Calculated properties

Rh3IrPt12 [P4/mmm] | r2SCAN | DOS at EF with SOC 1.54 per eV per atom | atomisation energy per atom including spin-orbit effects 5.24 eV atom⁻¹